{"compound": "Al5Ga4Zn2", "space_group": "No. 2", "method": "DFT (r2SCAN)", "distance to the convex hull [meV per atom]": 93, "cohesive energy per atom [eV atom⁻¹]": 2.84, "total density of states (TDOS) at EF [per eV per atom]": 0.32, "bare electronic specific heat coefficient γ [mJ/(mol K²)]": 8.4, "ρ [g/cc]": 4.91}
{"compound": "Ag4Cs7", "space_group": "No. 12", "method": "r2SCAN+rVV10, harmonic", "upper-to-lower edge frequency ratio of the lowest phonon band gap (r2SCAN, 1 if no gap)": 1, "vibrational zero-point energy at the r²SCAN level [meV per atom]": 9.9, "r2SCAN phonon entropy Sph(298 K) [J/(mol K)]": 747}
{"compound": "tetragonal diiron boride (Fe2B)", "system": "at 8 gigapascals", "method": "PBEsol+DMFT", "Sommerfeld coefficient γ [mJ/(mol K²)]": 39.45, "measured": "Fe2B (I4/mcm) at ambient pressure: Sommerfeld coefficient = 10.641 mJ/(mol K²)"}
{"compound": "FeNiSe4", "space_group": "No. 12", "system": "free-standing 2D crystal, layer count 1", "method": "PBEsol+DMFT", "Sommerfeld coefficient γ [mJ/(mol K²)]": 68.40}
{"compound": "Mg3NZn", "space_group": "No. 221", "method": "DFT (r2SCAN)", "distance to the convex hull [meV per atom]": 132, "cohesive energy per atom [eV atom⁻¹]": 2.66, "total density of states (TDOS) at EF [per eV per atom]": 0.32, "bare electronic specific heat coefficient γ [mJ/(mol K²)]": 3.80, "ρ [g/cc]": 3.30}
{"compound": "NdNi2Bi2", "space_group": "P4/nmm", "method": "DFT (r2SCAN)", "remark": "4f levels left out", "distance to the convex hull [meV per atom]": 127, "total density of states (TDOS) at EF [per eV per atom]": 0.43, "bare electronic specific heat coefficient γ [mJ/(mol K²)]": 5.05, "ρ [g/cc]": 10.45, "spin-orbit-corrected formation energy per atom [eV atom⁻¹]": -0.313}
{"compound": "MoRe2Se4Te2", "space_group": "No. 156", "method": "PBEsol+DMFT", "Sommerfeld coefficient γ [mJ/(mol K²)]": 10.962}
{"compound": "AlCo2Ga", "space_group": "No. 123", "method": "PBEsol+DMFT", "Sommerfeld coefficient γ [mJ/(mol K²)]": 5.832}
{"compound": "InSbSe", "space_group": "Cm", "method": "r2SCAN+rVV10", "entropy of lattice vibrations at 50 K [J/(mol K)]": 24.9, "entropy of lattice vibrations at 100 K [J/(mol K)]": 57.0, "entropy of lattice vibrations at 200 K [J/(mol K)]": 101.4, "entropy of lattice vibrations at 298 K [J/(mol K)]": 129.9, "entropy of lattice vibrations at 600 K [J/(mol K)]": 181.2, "entropy of lattice vibrations at 1000 K [J/(mol K)]": 219.0}
{"compound": "NbNiZn", "space_group": "No. 51", "method": "DFT (r2SCAN)", "distance to the convex hull [meV per atom]": 46, "cohesive energy per atom [eV atom⁻¹]": 4.39, "total density of states (TDOS) at EF [per eV per atom]": 0.44, "bare electronic specific heat coefficient γ [mJ/(mol K²)]": 3.12, "ρ [g/cc]": 8.63}
{"compound": "LaAcO2Te", "space_group": "I4mm", "method": "DFT (r2SCAN)", "heat capacity Cv at 50 K [J/(mol K)]": 41.0, "heat capacity Cv at 100 K [J/(mol K)]": 71.0, "heat capacity Cv at 200 K [J/(mol K)]": 100.5, "heat capacity Cv at 298 K [J/(mol K)]": 112.0, "heat capacity Cv at 600 K [J/(mol K)]": 121.0, "heat capacity Cv at 1000 K [J/(mol K)]": 123.5}
{"compound": "Ti3GaC", "space_group": "Pm-3m", "method": "PBEsol+DMFT", "Sommerfeld coefficient γ [mJ/(mol K²)]": 8.550}
{"compound": "AlCo2GaMn2Ti2", "space_group": "No. 115", "method": "PBEsol+DMFT", "Sommerfeld coefficient γ [mJ/(mol K²)]": 87.28}
{"compound": "Al8C7Zr", "space_group": "No. 166", "method": "DFT (r2SCAN)", "V(300 K) [Å³/atom]": 11.79, "mass density at room temperature [g/cc]": 3.44, "static bulk modulus B0 [GPa]": 179, "B(0 K) [GPa]": 174, "B(300 K) [GPa]": 173, "Cp(300 K) [J/(mol K)]": 274}
{"compound": "Au2Cs2Si", "space_group": "No. 15", "method": "DFT (r2SCAN)", "distance to the convex hull [meV per atom]": 158, "cohesive energy per atom [eV atom⁻¹]": 2.77, "total density of states (TDOS) at EF [per eV per atom]": 0.30, "bare electronic specific heat coefficient γ [mJ/(mol K²)]": 3.50, "ρ [g/cc]": 6.57, "spin-orbit-corrected formation energy per atom [eV atom⁻¹]": -0.197}
{"compound": "GaSn2Sr", "space_group": "No. 15", "method": "DFT (r2SCAN)", "distance to the convex hull [meV per atom]": 80, "cohesive energy per atom [eV atom⁻¹]": 3.20, "total density of states (TDOS) at EF [per eV per atom]": 0.44, "bare electronic specific heat coefficient γ [mJ/(mol K²)]": 4.16, "ρ [g/cc]": 5.86, "spin-orbit-corrected formation energy per atom [eV atom⁻¹]": -0.411}
{"compound": "NTi4", "space_group": "No. 12", "system": "double counting: fixed, bands: pbesol, kelvin: 600", "method": "PBEsol+DMFT at 600 K with a fixed double counting", "proportion of states on the magnetic ions at the poorer edge of the DMFT band gap, defined as 0 if the gap is absent or set by a broad band [%]": 0.00, "electronic heat capacity coefficient by DMFT [mJ/(mol K²)]": 7.60}
{"compound": "amorphous Si0.21Te0.79", "method": "r2SCAN+rVV10", "remark": "a learned potential made the glass", "phonon contribution to the entropy at room temperature [k_B per atom]": 5.45, "zero-point energy [meV per atom]": 25.3}
{"compound": "CuIrS4Si", "space_group": "No. 74", "method": "DFT (r2SCAN)", "heat capacity Cv at 50 K [J/(mol K)]": 22.4, "heat capacity Cv at 100 K [J/(mol K)]": 65.8, "heat capacity Cv at 200 K [J/(mol K)]": 125.3, "heat capacity Cv at 298 K [J/(mol K)]": 149.1, "heat capacity Cv at 600 K [J/(mol K)]": 167.3, "heat capacity Cv at 1000 K [J/(mol K)]": 172.2}
{"compound": "Ca2Ir2SnZn3", "space_group": "No. 8", "method": "DFT (r2SCAN)", "distance to the convex hull [meV per atom]": 66, "cohesive energy per atom [eV atom⁻¹]": 3.71, "total density of states (TDOS) at EF [per eV per atom]": 0.50, "bare electronic specific heat coefficient γ [mJ/(mol K²)]": 9.44, "ρ [g/cc]": 8.08, "spin-orbit-corrected formation energy per atom [eV atom⁻¹]": -0.431}
{"compound": "BiCa2NSn", "space_group": "No. 123", "method": "DFT (r2SCAN)", "distance to the convex hull [meV per atom]": 118, "cohesive energy per atom [eV atom⁻¹]": 3.61, "total density of states (TDOS) at EF [per eV per atom]": 0.20, "bare electronic specific heat coefficient γ [mJ/(mol K²)]": 2.30, "ρ [g/cc]": 6.08, "spin-orbit-corrected formation energy per atom [eV atom⁻¹]": -0.693}
{"compound": "Al6ScTi", "space_group": "No. 225", "method": "PET-OMAD-S (machine-learned potential)", "mean linear expansion coefficient α at room temperature [ppm/K]": 15.55, "thermodynamic Grüneisen parameter γth at room temperature": 1.873, "heat capacity Cp at room temperature [J/(mol K)]": 182.32, "absolute entropy at 298.15 K [J/(mol K)]": 188.64}
{"compound": "AlAu2Mn", "space_group": "No. 123", "method": "DFT (r2SCAN)", "distance to the convex hull [meV per atom]": 14, "cohesive energy per atom [eV atom⁻¹]": 3.79, "total density of states (TDOS) at EF [per eV per atom]": 0.28, "bare electronic specific heat coefficient γ [mJ/(mol K²)]": 2.68, "ρ [g/cc]": 12.26, "spin-orbit-corrected formation energy per atom [eV atom⁻¹]": -0.392}
{"compound": "Cu12Au3Zn", "space_group": "P4/mmm", "method": "DFT (r2SCAN)", "distance to the convex hull [meV per atom]": 8, "cohesive energy per atom [eV atom⁻¹]": 3.70, "total density of states (TDOS) at EF [per eV per atom]": 0.28, "bare electronic specific heat coefficient γ [mJ/(mol K²)]": 10.7, "ρ [g/cc]": 11.54, "spin-orbit-corrected formation energy per atom [eV atom⁻¹]": -0.054}
{"compound": "Ca2Cu6La", "space_group": "No. 191", "method": "DFT (r2SCAN)", "distance to the convex hull [meV per atom]": 30, "cohesive energy per atom [eV atom⁻¹]": 3.61, "total density of states (TDOS) at EF [per eV per atom]": 0.59, "bare electronic specific heat coefficient γ [mJ/(mol K²)]": 12.51, "ρ [g/cc]": 5.56}
{"compound": "MoSi6Ti2", "space_group": "No. 21", "method": "DFT (r2SCAN)", "lowest ω_opt(Γ) (< 0 if imaginary) [cm^-1]": 141.6, "mean linear expansion coefficient α at room temperature [ppm/K]": 7.920, "thermodynamic Grüneisen parameter γth at room temperature": 1.571, "heat capacity Cp at room temperature [J/(mol K)]": 194.67, "absolute entropy at 298.15 K [J/(mol K)]": 179.91}
{"compound": "copper carbodiimide (CuCN2)", "space_group": "No. 194", "method": "PBEsol+DMFT", "Sommerfeld coefficient γ [mJ/(mol K²)]": 4.472}
{"compound": "Ni3Cu2Zn2", "space_group": "C2/m", "method": "DFT (r2SCAN)", "distance to the convex hull [meV per atom]": 71, "cohesive energy per atom [eV atom⁻¹]": 3.60, "total density of states (TDOS) at EF [per eV per atom]": 0.62, "bare electronic specific heat coefficient γ [mJ/(mol K²)]": 10.22, "ρ [g/cc]": 9.02}
{"compound": "GeTi5", "space_group": "No. 189", "method": "DFT (r2SCAN)", "distance to the convex hull [meV per atom]": 105, "cohesive energy per atom [eV atom⁻¹]": 4.78, "total density of states (TDOS) at EF [per eV per atom]": 0.87, "bare electronic specific heat coefficient γ [mJ/(mol K²)]": 12.30, "ρ [g/cc]": 5.22}
{"compound": "amorphous Sn51Al30Ga19 oxide", "method": "r2SCAN+rVV10", "remark": "a learned potential made the glass", "phonon contribution to the entropy at room temperature [k_B per atom]": 2.10, "zero-point energy [meV per atom]": 75.5}
{"compound": "AuPdSi2Sr", "space_group": "No. 22", "method": "PBEsol+DMFT", "Sommerfeld coefficient γ [mJ/(mol K²)]": 4.790}
{"compound": "AgLaZn2", "space_group": "No. 225", "method": "DFT (r2SCAN)", "distance to the convex hull [meV per atom]": 88, "cohesive energy per atom [eV atom⁻¹]": 2.69, "total density of states (TDOS) at EF [per eV per atom]": 0.37, "bare electronic specific heat coefficient γ [mJ/(mol K²)]": 3.52, "ρ [g/cc]": 7.58}